Computed values

VO2 in Cc by r2SCAN+U => elastic constant (C46) 11.4 GPa
Ti2NbAl3 in P-3m1 by GGA-PBEsol => volume 16.1 Å³ per atom
W2Mo2Se3Te5 in P3m1, -1.5% biaxial strain in the (0001) plane by optB88-vdW => mean electron mass 0.54 electron masses
KRuF6 in R-3m by r²SCAN => elastic constant (C11) 39.4 GPa, elastic constant (C12) 20.2 GPa, elastic constant (C13) 9.0 GPa, elastic constant (C33) 42.0 GPa, elastic constant (C44) 7.5 GPa, elastic constant (C14) 0.0 GPa
ordered Hg0.5Zn0.5Te in Pmn2_1 by r2SCAN+rVV10 => mean Bader basin volume (Hg) 28.8 Å³, mean Bader basin volume (Zn) 17.3 Å³, mean Bader basin volume (Te) 39.4 Å³
YZnGe in P63/mmc by r²SCAN => plasma energy 2.7 eV, root mean square Fermi speed 0.57 ×10⁶ m/s, coupling weighted logarithmic mean phonon energy 15 meV, coupling weighted root mean square phonon energy 17 meV, lambda times mean square phonon energy 56 meV², phonon energy below which half of lambda lies 15 meV
AgAlSe2 in P42/m, electrons by HSE06 + SOC => Seebeck coefficient at 300 K (doping 1e+18 per cm³) -439 μV/K, Seebeck coefficient at 300 K (doping 1e+19 per cm³) -244 μV/K, Seebeck coefficient at 300 K (doping 1e+20 per cm³) -79 μV/K, Seebeck coefficient at 300 K (doping 1e+21 per cm³) -52 μV/K
Na2HgSnCl6 in R3 by HSE => theoretical least direct gap 2.96 eV, theoretical band gap with spin-orbit coupling 2.56 eV, theoretical least direct gap with spin-orbit coupling 2.94 eV